First-principles data

Li4BiSe2I3 [R-3m] by r²SCAN+D4 → conventional cell volume (hexagonal axes) 1526 Å³, number of atoms in the cell 60